Formula & Space group & Method & Result \\
\hline
CaLa2Os2Be2 & I4/mmm & r2SCAN+rVV10 & unit cell volume (Z = 2) 337.8 Å³ \\
orthorhombic TiNbSi4 & Amm2 & GGA-PBEsol & unit cell volume (Z = 2) 171.7 Å³ \\
rhombohedral WCo3Si4 & R3 & HISS & cell volume (hexagonal axes) 278.0 Å³; number of formula units Z 3 \\
monoclinic Mg2RuCl6 & C2/m & r2SCANh & unit cell volume 402.8 Å³; number of formula units Z 2 \\
orthorhombic ZnGaAsS & Pmm2 & HSE06+D3 & cell volume 83.24 Å³; number of atoms in the cell 4 \\
RhAg3Sn4 & P2/m & GGA-PBEsol & unit cell volume (8 atoms) 170.5 Å³; volume per atom 21.32 Å³ \\
trigonal Li2FeO2 & P-3m1 & vdW-DF & unit cell volume (5 atoms) 46.55 Å³ \\
tetragonal Ba6SiGeO2 & I-42m & HSE06 & volume of the unit cell 616.3 Å³; number of atoms in the cell 20 \\
BaSrTe2 & R3m & PET-MAD-S 1.6 (machine-learned potential) & unit cell volume (hexagonal axes) 487.5 Å³; number of formula units Z 3 \\
orthorhombic Pb3ZnSe2Te2 & Amm2 & PET-OMAD-S (machine-learned potential) & conventional cell volume (16 atoms) 480.4 Å³ \\
tetragonal Cu2CaSiS4 & I-42m & r²SCAN & unit cell volume 312.7 Å³; number of atoms in the cell 16 \\
tetragonal Zr5Cr & P4/mmm & r²SCAN & unit cell volume (Z = 1) 130.1 Å³; volume per atom 21.68 Å³ \\